DFT results

In2AlGa2As5 (No. 1) was studied in PET-MAD-S 1.6 (machine-learned potential), where its unit cell volume equals 249.2 Å³ and its number of formula units Z equals 1.